Calculated properties

With r²SCAN+rVV10, we obtain for K$_{19}$BaO(CN$_2$)$_8$F$_3$ (Cm) a cell volume (Z = 2) of 1722 Å³.
Calculations on Ag$_2$MoO$_4$ (Fd$\bar{3}$m) with HSE06 yield a cell volume (56 atoms) of 828.8 Å³.
With SevenNet-l3i5 (machine-learned potential), we obtain for Li2TiMoO6 (R-3) a unit cell volume (hexagonal axes) of 310.1 Å³ and a number of formula units Z of 3.
Calculations on CdAlInO4 (Imma) with PBE yield a volume of the conventional unit cell of 352.0 Å³ and a number of atoms in the cell of 28.
Calculations on Ni5Al3 (Cmmm) with HSE06 yield a unit cell volume of 181.4 Å³ and a number of formula units Z of 2.
With r2SCAN, we obtain for cubic GaP a unit cell volume of 162.3 Å³ and a number of formula units Z of 4.
Calculations on Zn4RuO6 (R-3c) with SevenNet-l3i5 (machine-learned potential) yield a unit-cell volume (hexagonal axes) of 793.2 Å³ and a number of atoms in the cell of 66.
With PBEsol, we obtain for Ba$_3$Zn$_2$SnPb$_3$ (Cm) a conventional cell volume (18 atoms) of 569.2 Å³ and a volume per atom of 31.62 Å³.
Calculations on Ni$_2$Ti$_2$As$_3$F$_3$ (R3) with PBE yield a cell volume V (hexagonal axes, Z = 3) of 588.3 Å³.
With SCAN, we obtain for rutile TiO2 (P42/mnm) a unit cell volume (6 atoms) of 62.42 Å³.
With PBEsol, we obtain for Al$_2$TaNbO$_8$ (Immm) a unit cell volume of 247.9 Å³ and a number of atoms in the cell of 24.
Calculations on ScIrGa$_5$ (P4/mmm) with PET-OMat-S (machine-learned potential) yield a unit cell volume of 122.8 Å³ and a number of atoms in the cell of 7.
Calculations on Na$_4$BrCl$_3$ (Pm$\bar{3}$m) with rSCAN yield a volume of the unit cell of 184.3 Å³ and a number of atoms in the cell of 8.
With PBEsol, we obtain for TiWO$_5$ (I4mm) a conventional cell volume (Z = 2) of 241.4 Å³.
With PBE, we obtain for Mg2Al (P-62m) a unit cell volume (Z = 3) of 185.6 Å³.
With PBE, we obtain for KMn4Sn2 (I4/mcm) a cell volume V of 559.4 Å³ and a number of formula units Z of 4.